First-principles data

## NiPd₄Se₈ (space group R-3m, #166)
DFT-r2SCAN results
net moment: 0.0 μB/atom